According to r²SCAN+rVV10, BaSrPdHg (F4̄3m, cubic) has a mean atomic volume of 29.6 A^3/atom.